Simulation summary

CaHgIn₂ in I4/mmm by r2SCAN → conventional cell volume 403.7 Å³, number of atoms in the cell 16
Mg₃AgSb₃ in P3m1 by r2SCAN+rVV10 → volume of the conventional unit cell 1920 Å³, number of atoms in the cell 77
tetragonal Ru₂Sn₃ by PBE → cell volume V (20 atoms) 397.1 Å³
AuNiO2 in C2/c by r2SCAN → conventional cell volume 185.5 Å³, number of formula units Z 4
Er₅P₄Se in Immm by r2SCAN → volume of the unit cell 443.2 Å³, number of formula units Z 2, volume per atom 22.16 Å³
LiAlW4Si7N16 in R-3m by r2SCAN → cell volume (hexagonal axes) 1820 Å³, number of atoms in the cell 174, volume per atom 10.46 Å³
SiC (carborundum) in P3m1 by PBE → unit-cell volume (6 atoms) 64.86 Å³
Ga₅AsSb₄ in I4̄m2 by PBE → volume of the conventional unit cell 574.4 Å³, number of formula units Z 2
La2Ni2AsSb in Amm2 by r2SCAN → unit cell volume (12 atoms) 266.9 Å³, volume per atom 22.24 Å³
InGa4N5 in I-4m2 by revPBE+D3(BJ) → cell volume V (20 atoms) 246.4 Å³
antiperovskite Fe₃RhN by r2SCAN → unit cell volume (Z = 1) 56.50 Å³
TiFeAs in P6̄2m by PET-OMat-S (machine-learned potential) → volume of the unit cell 122.5 Å³, number of formula units Z 3
Ba2BiInO6 in Fm-3m by r2SCAN → cell volume 606.0 Å³, number of atoms in the cell 40, volume per atom 15.15 Å³
LiBO₂ (lithium metaborate) in P4₁2₁2 by r2SCAN → cell volume V (Z = 12) 345.1 Å³
InAl3P3Sb in P3m1 by PBEsol → volume of the conventional unit cell (8 atoms) 189.2 Å³
AuPd₃In in Cm by SevenNet-l3i5 (machine-learned potential) → unit cell volume (Z = 2) 172.0 Å³, volume per atom 17.20 Å³
PdRe2O8 in C2221 by vdW-DF3-opt2 → conventional cell volume (44 atoms) 675.0 Å³
BiIn₃₁O₄₈ in R3 by r2SCANh → unit cell volume (hexagonal axes, 240 atoms) 3053 Å³
PtZrMoSe₆ in P3m1 by r2SCAN+rVV10 → conventional cell volume (9 atoms) 202.8 Å³, volume per atom 22.54 Å³
CrGeO₄ in Cmmm by r2SCAN+U → cell volume (Z = 2) 113.8 Å³
Al₂GaB₃N₆ in P31m by PET-OMat-S (machine-learned potential) → unit cell volume 102.0 Å³, number of atoms in the cell 12
FeAlO₄ in P2₁/c by r2SCAN → unit cell volume (12 atoms) 106.9 Å³
LaAuInGa2 in Imm2 by PET-OMat-S (machine-learned potential) → cell volume (10 atoms) 227.0 Å³, volume per atom 22.70 Å³
Au₅Cu₃ in I4mm by SCAN+rVV10 → cell volume 238.0 Å³, number of atoms in the cell 16